1. L12 ZrRh3, ε_biax = +1.2% in the (111) plane: PBEsol+DMFT Sommerfeld coefficient γ 9.156 mJ/(mol K²)
2. MgHfPd2 [Fm-3m], ε_biax = +2% in the (111) plane: PBEsol+DMFT Sommerfeld coefficient γ 5.700 mJ/(mol K²)
3. Co3Si [Pm-3m], (111) plane strained biaxially by +1.5%, remaining dimensions unchanged: PBEsol+DMFT Sommerfeld coefficient γ 36.304 mJ/(mol K²)
4. ZrMo2Se4Te2 [P3m1]: PBEsol+DMFT Sommerfeld coefficient γ 8.676 mJ/(mol K²)